DFT results

At the r²SCAN+rVV10 level, YGaI in P-3m1 shows a states at the Fermi level of 0.21 per eV per atom.
At the r²SCAN+rVV10 shifted to the HSE06 gap level, K8H3Cl4F in R-3m, #166 shows an onset of direct absorption at 1 per μm of 5.42 eV, a calculated onset above band gap of 0.19 eV, an onset of direct absorption at 10 per μm of 5.61 eV, a direct absorption at 589 nm of 0.00 per μm and an efficiency of an ideal solar cell 0.5 μm thick by direct absorption of 0.0 %.